Boltzmann equation in r²SCAN, with Rb's mass set to 39.1 gives Rb2Zn3Sn2Sb6 in I-43m (temperature: 300, mass of: Rb, mass: 39.1) a mean width of the phonons, as a share of their frequency, at 300 K by the Boltzmann equation in r2SCAN, with one element's mass changed of 1.87 %.